| formula | symmetry | theory | volume of the unit cell (6 atoms) [Å³] | volume per atom [Å³] |
|---|---|---|---|---|
| hexagonal AuGeLu | P6_3mc | r²SCAN | 119.6 | 19.93 |